Computed values

Calculations on Os on top of InAs(110) with DFT-r2SCAN yield an interface energy of 1.76 J/m².